First-principles data

monoclinic ordered Mg0.5Cd0.5S (Cm) / r2SCAN / Pugh ratio (K/G): 3.16 / longitudinal sound velocity: 4.95 km/s / shear wave velocity: 2.34 km/s / Debye sound velocity vD: 2.63 km/s / Debye temperature (ΘD): 271 K / κL,min: 0.64 W/mK
orthorhombic AlNi2Nb2 (Cmmm) / r2SCAN (remark: metallic, and in good metals electrons carry most of the heat) / Pugh ratio (K/G): 2.54 / longitudinal sound velocity: 6.05 km/s / shear wave velocity: 3.07 km/s / Debye sound velocity vD: 3.44 km/s / Debye temperature (ΘD): 423 K / κL,min: 1.2 W/mK
Co6Al5Ge (Cmmm) / r2SCAN (remark: metallic, and in good metals electrons carry most of the heat) / Pugh ratio (K/G): 1.53 / longitudinal sound velocity: 7.17 km/s / shear wave velocity: 4.24 km/s / Debye sound velocity vD: 4.69 km/s / Debye temperature (ΘD): 620 K / κL,min: 1.7 W/mK
hexagonal Fe2Cs3Br9 (P6_3/mmc) / r²SCAN+U+rVV10 / Pugh ratio (K/G): 1.79 / longitudinal sound velocity: 2.49 km/s / shear wave velocity: 1.41 km/s / Debye sound velocity vD: 1.57 km/s / Debye temperature (ΘD): 146 K / κL,min: 0.29 W/mK